First-principles data

NaGaO2 [No. 122] ((100) in-plane biaxial strain of -1%) was studied in DFT-r2SCAN, where its lowest optical phonon at the zone centre (negative if imaginary) equals 147.6 cm⁻¹, its mean electronic relative permittivity equals 2.952 and its long-wavelength refractive index (mean over directions) equals 1.718.
Within HSE06 + spin-orbit coupling, p-type transport in Na2CS3 [No. 15] is found to have a highest power factor over relaxation time (300 K) of 15 ×10¹⁰ W/(m K² s), a highest power factor over relaxation time (600 K) of 25 ×10¹⁰ W/(m K² s) and a highest power factor over relaxation time (900 K) of 32 ×10¹⁰ W/(m K² s).